Computed values

formula & symmetry & case & functional & remark & result \\
\hline
tetragonal PuOF & P4/nmm & (100) slab, top layer PuOF, then PuOF, from the bulk band edges & DFT (r2SCAN) & - & surface electron affinity 1.8 eV \\
triclinic Cd₂(PO₄)(OH) & P1̄ & - & hybrid DFT (HSE06) & - & calculated band gap 4.1 eV \\
Mg2CdZn2S5 & I-4m2 & - & PET-OMAD-S (machine-learned potential) & - & lowest zone-centre optic mode frequency (negative when imaginary) 52.27 cm-1; lattice thermal conductivity at 300 K, averaged over x, y and z 9.951 W m⁻¹ K⁻¹; lattice thermal conductivity perpendicular to the c axis at 300 K 11.99 W m⁻¹ K⁻¹; average κL at 300 K (isotopically pure) 10.36 W m⁻¹ K⁻¹ \\
trigonal Y₂CClF & P3m1 & - & r²SCAN+rVV10 & - & energy above hull (E_hull) 18 meV atom⁻¹; atomisation energy per atom 6.01 eV atom⁻¹; ρ 4.53 g/cm3 \\
CoPt(001)/magnesium oxide (100) junction & - & - & r²SCAN+rVV10 & this method failed a lab check: work of separation & ideal work of separation 0.978 J/m2 \\
L12 Pt3Zn & Pm-3m & - & DFT (r2SCAN) & - & maximum phonon energy 27 meV \\
rhombohedral Zr₂SiN & R3̄m & constrained to the Zr₂AlN lattice & r²SCAN+rVV10 & - & DOS within ~0.2 eV of EF 0.437 states/eV per atom; mean carrier speed at the Fermi energy 5.972 10⁵ m/s \\
tetragonal RbNaS & P4/nmm & substitutional Cl impurity at the S site, in the growth environment that most promotes this defect & r²SCAN+rVV10 with HSE06 band edges & further charges may be stable & defect formation energy E^f for a mid-gap Fermi level -0.31 eV \\